* Ti3PoCl7 (#156): r2SCAN+U+rVV10 effective mass of electrons 5.20 m_e
* CsO2 (#12): r2SCAN effective mass of electrons 2.10 m_e
* BiAu2K4Sb (#38): r2SCAN+rVV10 effective mass of electrons 0.35 m_e
* C20H44Li2N4 (P-1): r2SCAN+rVV10 effective mass of electrons 2.80 m_e